According to r²SCAN+U, CdNi$_2$O$_6$Te (R3) has a total magnetic moment per formula unit of 0.00 μB.
At the r²SCAN+U+rVV10 level, TlMnCrCl6 (P312) shows a total magnetic moment per formula unit of 8.00 μB.
According to r2SCAN, O$_6$PtV$_2$ (P$\bar{1}$) has a total magnetic moment per formula unit of 0.00 μB.
According to r2SCAN, Ca2Ge (Fm-3m) has a total magnetic moment per formula unit of 0.00 μB.
At the r²SCAN+U level, Co2O(AsO4) (C2/c) (remark: the magnetic order is undecided) shows a total magnetic moment per formula unit of 2.0 μB.
According to PBE, AgBa$_2$BiO$_6$ (R$\bar{3}$) has a total magnetic moment per formula unit of 0.00 μB.
At the PBEsol level, Ga$_2$O$_4$Sn (Ama2) shows a total magnetic moment per formula unit of 0.00 μB.
At the PBE level, Fe$_3$Ni$_2$ (C2/m) shows a total magnetic moment per formula unit of 9.09 μB.
At the r²SCAN+rVV10 level, Hg3Te2S (Cc) shows a total magnetic moment per formula unit of 0.00 μB.
According to r2SCAN, CuN$_2$NiSr$_2$ (P2$_1$/c) has a total magnetic moment per formula unit of 1.00 μB.
According to r²SCAN+rVV10, NaBe(CO3)(OH) (P21) has a total magnetic moment per formula unit of 0.00 μB.
According to r2SCAN, Lu2ZrO5 (C2/c) has a total magnetic moment per formula unit of 0.00 μB.
According to r2SCAN, Li$_2$LuPd (F$\bar{4}$3m) has a total magnetic moment per formula unit of 0.00 μB.
According to PBEsol, Co6Cu2AgAl6 (Fmmm) (remark: another spin order may be lower) has a total magnetic moment per formula unit of 6.93 μB.
According to r2SCAN, C$_2$LuTa (R$\bar{3}$m) has a total magnetic moment per formula unit of 0.00 μB.
According to LDA, Br$_5$Cs$_2$Mo (P4/mmm) (remark: not the ground state) has a total magnetic moment per formula unit of 3.00 μB.